Computed values

We ran r²SCAN+D4 on tetragonal Ga2Ca5BaO2 (I4/mmm, #139) (remark: doubtful: the cell and its end members may not have kept one structure) and found that its mixing energy relative to Ca3GaO and Ba3GaO in the Pm-3m structure is 36.00 meV/atom.